DFT results

compound, symmetry, case, method, result
Al4V2O9, P-3c1, "(0001) surface, ending in Al over 3 O and Al, from the bulk band edges", r2SCAN+U, surface electron affinity χ 3.6 eV
monoclinic TaMg₁₅Si₁₆O₄₈, "Cm, no. 8", -, r²SCAN, maximum local moment m_max 1.13 μB; saturation magnetisation μ_0M_s 0.05 T